formula & space group & theory & unit-cell volume (Z = 4) [Å³] & volume per atom [Å³] \\
\hline
α-As$_{2}$Te$_{3}$ & C2/m & revTPSS & 571.6 & 28.58 \\